First-principles data

| crystal | space group | functional | theoretical band gap [eV] |
|---|---|---|---|
| RbTlSnCl4 | I4mm | HSE06 hybrid DFT | 1.99 |